DFT results

Q: What does r2SCAN give for Ir$_{3}$TiHf$_{2}$ (Immm)?
A: The average QTAIM charge of Hf is 1.77 e, the average QTAIM charge of Ti is 1.59 e and the average QTAIM charge of Ir is -1.71 e.

Q: What does r2SCAN give for Y3NS3 (Pnma)?
A: The heat of formation is -2.3 eV atom⁻¹.

Q: What does r2SCAN give for CaAl$_{2}$O$_{7}$B$_{2}$ (R$\bar{3}$c)?
A: The direction-averaged coefficient of linear thermal expansion (CLTE) at 300 K is 0.0 ×10⁻⁶ K⁻¹, the mean coefficient of linear thermal expansion from 300 to 1000 K is 1.4 ×10⁻⁶ K⁻¹, the coefficient of thermal expansion at 300 K in the full quasiharmonic approximation is -0.1 ×10⁻⁶ K⁻¹, the Grüneisen parameter γ at 300 K is -0.01, the thermal pressure coefficient at 300 K is -0.01 MPa/K and the zero-point lattice expansion ΔV/V is 0.70 % of volume.

Q: What does r2SCAN+rVV10 shifted to the HSE06 gap give for C$_{6}$H$_{17}$BClN (P2$_{1}$)?
A: The energy at which direct absorption first reaches 1 per micrometre is 7.62 eV, the computed energy difference ΔE (absorption onset minus band gap) is 0.40 eV, the energy at which direct absorption first reaches 10 per micrometre is 8.37 eV, the absorption coefficient at 589 nm from direct transitions is 0.00 per μm and the ideal PCE at 0.5 μm absorber thickness (direct transitions only) is 0.0 %.

Task: estimate the r2SCAN+rVV10 result for ThAuRbSe$_{3}$ (Cmcm).
Answer: ΔE$_{hull}$ 0.0 meV per atom, cohesion energy 4.65 eV atom⁻¹, calculated density 7.17 g/cm³ and heat of formation with spin-orbit effects included -1.465 eV atom⁻¹

Task: estimate the r2SCAN result for Mg$_{2}$BaCl$_{6}$ (P$\bar{3}$1m).
Answer: shear modulus 13 GPa and modulus of elasticity in tension 35 GPa

Task: estimate the r2SCAN result for Zr6ZnGa2 (P-62m).
Answer: electric field gradient (EFG) V$_{zz}$ at zinc nuclei 2.55 ×10²¹ V/m², EFG asymmetry (Zn) 0.05, magnitude of the Zn quadrupole coupling constant 7.52 MHz, highest ν$_{NQR}$(Zn) 2.25 MHz, electric field gradient (EFG) V$_{zz}$ at gallium nuclei 6.86 ×10²¹ V/m² and EFG asymmetry (Ga) 0.01

Task: estimate the r2SCAN result for B2 CoFe (Pm$\bar{3}$m).
Answer: L* 76, a* 2, CIELAB b* 1 and colour coordinate C* (CIELAB) 2